Computed values

Crystal & Space group & Theory & Remark & Result \\
\hline
Mg3Cd3Cu2O8 & Pmm2 & SevenNet-l3i5 (machine-learned potential) & - & unit cell volume (16 atoms) 181.0 Å³ \\
Se & P3121 & DFT (PBE) & doubtful: it relaxed to a cell whose proportions differ from the given one's by over 8% & conventional cell volume 87.82 Å³; number of atoms in the cell 3 \\
MgZn2Sc2O6 & R3m & r2SCAN meta-GGA & - & unit-cell volume (hexagonal axes) 400.7 Å³; number of atoms in the cell 33; volume per atom 12.14 Å³ \\
Cd2Zn2S3Se & P3m1 & MACE-MPA-0 (machine-learned potential) & - & volume of the unit cell 193.0 Å³; number of atoms in the cell 8; volume per atom 24.13 Å³ \\
Sr2O(CN2) & Ibam & r2SCAN meta-GGA & - & unit-cell volume (24 atoms) 392.4 Å³ \\
SrLaAgSTe2 & Cmcm & HSE06 hybrid DFT & - & unit cell volume 712.5 Å³; number of formula units Z 4 \\
Mg2PbN & P63/mmc & r2SCAN meta-GGA & - & unit cell volume 140.7 Å³; number of atoms in the cell 8 \\
spinel ZnCr2Se4 & - & PET-OMat-S (machine-learned potential) & - & conventional cell volume (56 atoms) 1189 Å³ \\
Mg7In & I4/mmm & r2SCAN meta-GGA & - & unit cell volume (Z = 2) 359.5 Å³; volume per atom 22.47 Å³ \\
MgCoGa2 & Cmcm & r2SCAN meta-GGA & - & volume of the conventional unit cell 242.7 Å³; number of atoms in the cell 16 \\
BiSbSe2Te & R3m & PET-OMat-S+D3(BJ) (machine-learned potential) & - & volume of the unit cell (hexagonal axes) 437.3 Å³; number of atoms in the cell 15; volume per atom 29.15 Å³ \\
InSrN & P42/mmc & PET-MAD-S 1.6 (machine-learned potential) & - & unit-cell volume 129.0 Å³; number of formula units Z 2; volume per atom 21.49 Å³ \\
SrAg2AuIn & Imm2 & r2SCAN meta-GGA & - & volume of the unit cell 239.0 Å³; number of formula units Z 2 \\
Ta2NbN3 & R32 & DFT (PBEsol) & - & conventional cell volume (hexagonal axes) 191.5 Å³; number of atoms in the cell 18 \\
γ-MoC & P-6m2 & r2SCAN meta-GGA & - & unit-cell volume 20.76 Å³; number of atoms in the cell 2 \\
InPSe2S2 & P1 & r2SCAN+rVV10 & - & cell volume 155.6 Å³; number of formula units Z 1 \\
rocksalt ZrN & Fm-3m & MACE-MPA-0 (machine-learned potential) & - & cell volume V 97.95 Å³; number of formula units Z 4 \\
Ti2TaVO8 & Pmm2 & PET-OMat-S (machine-learned potential) & - & conventional cell volume 216.9 Å³; number of formula units Z 1 \\
Pu2SOF2 & I222 & r2SCAN meta-GGA & - & volume of the unit cell 421.4 Å³; number of formula units Z 4 \\
NiFe3Sn2(PO4)6 & R3 & r2SCAN+U & - & unit cell volume (hexagonal axes) 1313 Å³; number of formula units Z 3 \\
ZnSnO3 & Pnma & DFT (PBE) & - & unit cell volume (Z = 4) 229.3 Å³ \\
Hf2Ta2SSe7 & P3m1 & rev-vdW-DF2 & - & conventional cell volume 274.2 Å³; number of formula units Z 1; volume per atom 22.85 Å³ \\
Ni11Ir & P-62m & r2SCAN meta-GGA & - & unit cell volume 131.0 Å³; number of formula units Z 1 \\
Sn2GeTe3 & Immm & r2SCAN meta-GGA & - & volume of the unit cell (12 atoms) 364.6 Å³ \\
ScSbO4 & P21/c & SevenNet-l3i5 (machine-learned potential) & - & cell volume V (12 atoms) 146.7 Å³ \\
PtCoNi2Ge4 & Pm & PET-OMat-S (machine-learned potential) & - & unit-cell volume (8 atoms) 115.0 Å³ \\
Bi2O2Se & Fmmm & rev-vdW-DF2 & - & unit-cell volume (Z = 4) 374.7 Å³; volume per atom 18.74 Å³ \\
PdAu & Pmma & EAM (force field) & - & volume of the conventional unit cell 63.55 Å³; number of atoms in the cell 4; volume per atom 15.89 Å³ \\
KLaS2 & R-3m & DFT-LDA & - & cell volume (hexagonal axes) 327.9 Å³; number of atoms in the cell 12 \\
Ag3Sb & Pm-3m & DFT (PBE) & - & volume of the unit cell (4 atoms) 79.02 Å³ \\
ZrNbWPd & Immm & r2SCAN+D3(BJ)-ATM & - & unit-cell volume 275.2 Å³; number of atoms in the cell 16 \\
AgAlS2 & Ama2 & PET-OMAD-S (machine-learned potential) & - & cell volume 668.0 Å³; number of atoms in the cell 32; volume per atom 20.88 Å³ \\